With PBEsol, we obtain for ZrSnI₆ (R3̄, no. 148) a lowest optical phonon at the zone centre (negative if imaginary) of 29.59 cm⁻¹.
With PBEsol, we obtain for BaPt3Ag2 (P6/mmm) a lowest optical phonon at the zone centre (negative if imaginary) of 33.58 cm⁻¹.
With r2SCAN, we obtain for InRhF6 (R-3) a lowest optical phonon at the zone centre (negative if imaginary) of 144.2 cm⁻¹, a mean electronic relative permittivity of 2.880 and a long-wavelength refractive index (mean over directions) of 1.697.
With HSE06, we obtain for IrTa (Cmmm, no. 65) (on the lattice of VIr) a lowest optical phonon at the zone centre (negative if imaginary) of 121.8 cm⁻¹.
With PBEsol, we obtain for CuNiTe (F4̄3m, no. 216) a lowest optical phonon at the zone centre (negative if imaginary) of 126.8 cm⁻¹.
Calculations on BaSn2N2 (R-3m) with vdW-DF2 (remark: doubtful: it relaxed to a cell whose proportions differ from the given one's by over 8%) yield a lowest optical phonon at the zone centre (negative if imaginary) of 50.09 cm⁻¹.
Calculations on CoAsO₄ (C2/m, no. 12) (at 2 GPa) with rVV10 yield a lowest optical phonon at the zone centre (negative if imaginary) of 216.4 cm⁻¹.